Calculated properties

## pyrochlore Y2Mn2O7, evaluated at temperature T = 300 K
r²SCAN+U results
heat-carrier mean free path (median): 67 nm
median heat-carrier speed: 4.3 km s⁻¹
median phonon lifetime (heat-carrying modes): 12 ps